Computed values

PBEsol predicts that the (110) surface of Mn2FeAs (F-43m) (8.0 Å film) (remark: doubtful) has a mean nearest-neighbour distance of 2.381 angstrom, a film thickness (nucleus to nucleus) of 6.252 angstrom and a shortest interatomic distance of 2.327 angstrom.
r2SCAN predicts that Sr₃MgSi₂O₈ (C2/c, no. 15) (at 600 K) has a Λ_median of heat-carrying phonons of 1.3 nm, a median group velocity of heat-carrying phonons of 2.4 km/s and a median τph (heat carriers) of 0.68 ps.
r2SCAN predicts that ZrNi₂ZnAl₄ (I4/mmm, no. 139) has an Al 3p orbital occupancy per atom of 2.4 and a band center ε_3p − EF of occupied Al states of -3.79 eV.
HSE06 predicts that CaCdFeF6 (P42nm) has a calculated Eg (direct) of 2.83 eV.
r2SCAN gives TmHO (F4̄3m, no. 216) a mean Bader effective charge QB of Tm of 2.12 e, a mean Bader effective charge QB of O of -1.43 e and a mean Bader effective charge QB of H of -0.69 e.
r2SCAN shifted to the HSE06 gap predicts that Cu₂MoO₅ (C2/m, no. 12) has an index of refraction at 589 nm for light polarized 10° from the c-axis of 2.19, a real part of the refractive index for E ∥ b at 589 nm of 2.26 and a refractive index at 589 nm in a direction 41° from the a axis of 2.27.
r2SCAN+rVV10 gives a-Hf₀.₅La₀.₃₉Si₀.₁₁O₁.₁₈₂N₀.₄₁₅ (remark: a learned potential made the glass) an electronic contribution to the dielectric constant of 4.77 and a static dielectric constant of 23.3.
r2SCAN + spin-orbit coupling predicts that kesterite-type Cu₂ZnSiSe₄ (remark: The undoped crystal's own electrons and holes change the coefficient by 10 μV/K or more up to 10¹⁸ per cm³ at 900 K, and the second set's often at heavier doping and lower temperature too. Those values hang on the gap, and on giving electrons and holes the same relaxation time. r2SCAN usually makes a gap too narrow. HSE06 gives these bands a gap of 1.87 eV) has an intrinsic electrical conductivity divided by the relaxation time at 600 K of 0.00012 ×10¹⁸ per Ω m s and an intrinsic electrical conductivity divided by the relaxation time at 900 K of 0.0086 ×10¹⁸ per Ω m s.